Simulation summary

Nb4B2GeSe (#187) / PBEsol / cell volume V (Z = 1) 117.0 Å³
MgLa2SiO6 (R-3) / PBEsol / unit-cell volume (hexagonal axes, Z = 3) 328.9 Å³
AgGaAt4 (I-4) / r²SCAN+rVV10 / unit cell volume (12 atoms) 494.2 Å³ / volume per atom 41.18 Å³
ScInTe3 (#11) / PBEsol / unit cell volume (10 atoms) 325.5 Å³